| Formula | Space group | System | Functional | Result |
|---|---|---|---|---|
| BaAgInF$_6$ | #149 | electrons in the conduction band | r²SCAN+SOC | thermoelectric power (TEP) at 600 K with doping of 1e+18 per cubic centimetre -515 μV/K; thermoelectric power (TEP) at 600 K with doping of 1e+19 per cubic centimetre -319 μV/K; thermoelectric power (TEP) at 600 K with doping of 1e+20 per cubic centimetre -140 μV/K |
| SnHPO$_3$ (stannous phosphite) | #9 | hole carriers | HSE06+SOC | thermoelectric power (TEP) at 600 K with doping of 1e+18 per cubic centimetre 650 μV/K; thermoelectric power (TEP) at 600 K with doping of 1e+19 per cubic centimetre 452 μV/K; thermoelectric power (TEP) at 600 K with doping of 1e+20 per cubic centimetre 257 μV/K; thermoelectric power (TEP) at 600 K with doping of 1e+21 per cubic centimetre 92 μV/K |